Computed values

formula; symmetry; functional; electrons per atom (filled shells, La 5d); band centre from the Fermi level (filled shells, La 5d) [eV]; electrons per atom (filled shells, La 4f); band centre from the Fermi level (filled shells, La 4f) [eV]; electrons per atom (filled shells, Zn 3d); band centre from the Fermi level (filled shells, Zn 3d) [eV]
La4Zn2O; I4/mmm; r²SCAN; 2.3; -1.54; 0.1; -1.82; 9.9; -7.25